First-principles data

With MACE-MPA-0 (machine-learned potential), we obtain for Zn2Sb [No. 194] a volume of the conventional unit cell of 126.5 Å³ and a number of formula units Z of 2. Calculations on Y2ScZn [No. 99] with OFR2 yield a unit cell volume (Z = 1) of 100.5 Å³. Calculations on LuRuSn [No. 129] with PET-OMat-S (machine-learned potential) yield a unit cell volume (6 atoms) of 133.5 Å³. With r²SCAN, we obtain for VW [No. 227] a cell volume of 233.3 Å³, a number of atoms in the cell of 16 and a volume per atom of 14.58 Å³. With PBE, we obtain for Ca2AuGe [Amm2] a unit-cell volume (8 atoms) of 205.8 Å³. Calculations on Al2SbP [P-4m2] with PBE yield a unit cell volume of 100.5 Å³ and a number of formula units Z of 1. With r²SCAN, we obtain for Ag3Cu [No. 166] a volume of the unit cell (hexagonal axes, 24 atoms) of 382.5 Å³. Calculations on rock-salt HfN [Fm-3m] with PBEsol yield a cell volume of 90.52 Å³ and a number of formula units Z of 4. Calculations on Sr8Al12O24TeSe [No. 215] with HSE06 yield a unit cell volume (46 atoms) of 818.3 Å³. Calculations on GaAlN2 [No. 156] with PBEsol yield a conventional cell volume of 43.70 Å³ and a number of formula units Z of 1. With r²SCAN, we obtain for AlSiP3 [Pnma] a volume of the conventional unit cell (Z = 4) of 355.8 Å³. With SG4, we obtain for Sc2GaN3 [No. 71] a unit-cell volume (Z = 2) of 127.8 Å³. With r²SCAN, we obtain for InPbO3 [P-31m] a volume of the conventional unit cell (10 atoms) of 184.9 Å³. With SevenNet-l3i5+D3(BJ) (machine-learned potential), we obtain for Sn3SiO8 [No. 21] a cell volume V of 300.3 Å³, a number of formula units Z of 2 and a volume per atom of 12.51 Å³. With r2SCAN+rVV10, we obtain for Sr2LaY2Se4I2 [No. 107] a conventional cell volume of 672.5 Å³ and a number of atoms in the cell of 22. Calculations on GeSiB5 [No. 14] with r²SCAN yield a cell volume of 301.3 Å³, a number of atoms in the cell of 28 and a volume per atom of 10.76 Å³.